Computed values

r2SCAN predicts that hexagonal calcium nickel boride CaNi₄B (#191) (species: H2 O2) has a negative of the reaction energy for H₂ uptake of 1.38 eV per molecule, a H₂ uptake by weight in the first reaction step of 0.59 %, a negative of the reaction energy for O₂ uptake of 11.60 eV per molecule and an O₂ uptake by weight in the first reaction step of 4.7 %.